Compound, Space group, System, Method, Result
hexagonal Na₂Ta₂(P₂O₇)₃, No. 176, -, r2SCAN meta-GGA, computed minimum direct band gap 4.08 eV; computed Eg^SOC 4.02 eV
triclinic K₂Mn(SO₄)₂·2H₂O, No. 2, after r2SCAN+U structural relaxation, HLE17, computed minimum direct band gap 4.78 eV